DFT results

orthorhombic CeAgBiS$_{4}$ (Imma) by r²SCAN+rVV10 -> K$_{0}$ 60 GPa
orthorhombic Ca$_{3}$Pd$_{3}$Ga$_{8}$ (Immm) by r2SCAN meta-GGA -> K$_{0}$ 76 GPa